Computed values

CsCl-type zirconium cobalt
functional: DFT-HSE06
remark: not the ground state
volume of the conventional unit cell: 34.08 Å³
number of atoms in the cell: 2

tetragonal CaSc₂Rh₃ (No. 123)
functional: DFT-HSE06
volume of the conventional unit cell (6 atoms): 105.3 Å³